r²SCAN predicts that GaBiTe (Cm) (remark: signs depend on the cell's orientation) has a second-harmonic coefficient (d12) of 47.0 pm/V, a second-harmonic coefficient (d11) of -36.0 pm/V, a second-harmonic coefficient (d32) of -34.3 pm/V, a second-harmonic coefficient (d13) of -15.5 pm/V, a second-harmonic coefficient (d31) of -12.1 pm/V and a second-harmonic coefficient (d33) of 11.5 pm/V. r²SCAN predicts that Ga3Ca3SbSi2O14 (P321) (remark: signs depend on the cell's orientation) has a second-harmonic coefficient (d11) of -1.08 pm/V.